DFT-r2SCAN predicts that beta-bismuth sesquioxide has an enthalpy of formation of -1.27 eV per atom. In experiments on Bi2O3 (P21/c), the formation enthalpy is -138 kcal/mol (298 K).
SevenNet-0 (machine-learned potential) gives trigonal CdZn₂BiSb (space group P3m1, trigonal) (1 + 1 superlattice) an enthalpy of formation of 0.04 eV per atom.
DFT-PBEsol predicts that tetragonal MnRu₃Sn₈ (space group P422, tetragonal) has an enthalpy of formation of -0.16 eV per atom.
SCAN+rVV10 predicts that orthorhombic Nb₄Ni₃Rh (space group Pmmm, orthorhombic) (remark: doubtful: it includes the strain energy of another functional's geometry) has an enthalpy of formation of -0.24 eV per atom.
PET-OMat-S (machine-learned potential) gives tetragonal germanium monophosphide (space group I4mm, tetragonal) an enthalpy of formation of 0.05 eV per atom. In the lab, GeP (C2/m) shows a formation enthalpy of -21 kJ/mol, or -0.11 eV/atom (298.15 K).
DFT-r2SCAN predicts that UWO5 (space group Pcca) has an enthalpy of formation of -2.90 eV per atom.
DFT-r2SCAN gives beta-PdBi an enthalpy of formation of -0.26 eV per atom.
DFT-r2SCAN predicts that Ti4SiN2 (space group Cmcm) has an enthalpy of formation of -1.44 eV per atom.
r2SCAN+rVV10 gives RbCuPtCl6 (space group P312) an enthalpy of formation of -1.03 eV per atom.
DFT (LDA) predicts that half-Heusler YNiSb has an enthalpy of formation of -0.99 eV per atom.
DFT-r2SCAN predicts that Ca2Rh3O8 (space group C2/m) has an enthalpy of formation of -1.68 eV per atom.
r2SCAN+rVV10 predicts that orthorhombic Ge₃SiTe₄ (space group Pmn2₁, orthorhombic) has an enthalpy of formation of 0.04 eV per atom.
DFT-r2SCAN gives La9In2Ga (space group P4/mmm) an enthalpy of formation of -0.36 eV per atom.
vdW-DF-cx gives monoclinic BaSrHf₃S₈ (space group Cm, monoclinic) (remark: doubtful: it includes the strain energy of another functional's geometry) an enthalpy of formation of -1.89 eV per atom.
DFT (LDA) predicts that orthorhombic CoNi₄Cu₃ (space group Cmmm, orthorhombic) has an enthalpy of formation of 0.06 eV per atom.
r2SCAN+rVV10 predicts that TlMg2SbO6 (space group R3) has an enthalpy of formation of -2.03 eV per atom.
DFT-r2SCAN predicts that hexagonal Ti₂NbB₆ (space group P6/mmm, hexagonal) has an enthalpy of formation of -1.01 eV per atom.
DFT-r2SCAN gives a random mixed crystal of IrAs₁.₅P₁.₅ (space group Im3̄, cubic) an enthalpy of formation of -0.59 eV per atom.
DFT-HSE06 predicts that tetragonal Mg₂CdHgTe₄ (space group I4̄, tetragonal) has an enthalpy of formation of -0.73 eV per atom.
DFT-r2SCAN gives cubic Ba₂UVS₆ (space group Fm3̄m, cubic) an enthalpy of formation of -1.90 eV per atom.
r2SCAN+rVV10 gives monoclinic La₆IrSe₅ (space group C2/m, monoclinic) an enthalpy of formation of -2.03 eV per atom.
DFT-r2SCAN gives orthorhombic SrZn₃Al₂ (space group Cmcm, orthorhombic) an enthalpy of formation of -0.24 eV per atom.
DFT-r2SCAN predicts that cubic Ge₃P₄ (space group P4̄3m, cubic) has an enthalpy of formation of 0.03 eV per atom.
DFT-r2SCAN gives La3Cu2Si4 (space group C2/m) an enthalpy of formation of -0.66 eV per atom.
DFT-PBEsol predicts that monoclinic Cu₄Zr₂Se₅S (space group Cm, monoclinic) has an enthalpy of formation of -0.78 eV per atom.
DFT-r2SCAN predicts that La2GeCN4F2 (space group C2/m) has an enthalpy of formation of -1.57 eV per atom.
DFT-r2SCAN predicts that orthorhombic Nb₁₄RhGa (space group Cmmm, orthorhombic) has an enthalpy of formation of -0.12 eV per atom.
DFT-r2SCAN predicts that La3CuAl3Ge2 (space group P-62m) has an enthalpy of formation of -0.66 eV per atom.
DFT-r2SCAN predicts that orthorhombic ScInTe₃ (space group Pnma, orthorhombic) has an enthalpy of formation of -0.91 eV per atom.
DFT-r2SCAN gives monoclinic TaNbMo₂ (space group C2/m, monoclinic) an enthalpy of formation of -0.09 eV per atom.
rev-vdW-DF2 predicts that rhombohedral ZnSbAs (space group R3m, rhombohedral) has an enthalpy of formation of 0.13 eV per atom.
r2SCAN+rVV10 gives orthorhombic tetraindium triselenide (space group Pnnm, orthorhombic) an enthalpy of formation of -0.55 eV per atom.